First-principles data

[r2SCAN+rVV10] Sr5As3 in P63/mcm, no. 193: mass density = 4.39 g/cc
[DFT (r2SCAN)] BiCd4O(BO3)3 in Cm, no. 8: mass density = 6.42 g/cc
[DFT (r2SCAN)] Ir2Si3 in P63/mmc, no. 194: mass density = 10.24 g/cc, decomposition energy (negative if stable) = 111 meV per atom, E_coh = 6.22 eV/atom, DOS at EF = 0.29 per eV per atom
[r2SCAN+rVV10] KYP4O12 in C2/c, no. 15: mass density = 3.24 g/cc, decomposition energy (negative if stable) = -20 meV per atom, E_coh = 5.69 eV/atom